First-principles data

Formula, Space group, Functional, Result
MnFeF₆ (manganese iron fluoride), P2₁/c, r2SCAN+U, unit cell volume 203.4 Å³; number of formula units Z 2
Sc₂Ni₈ZnAu intermetallic, P-4m2, DFT-PBEsol, volume of the conventional unit cell (Z = 1) 150.0 Å³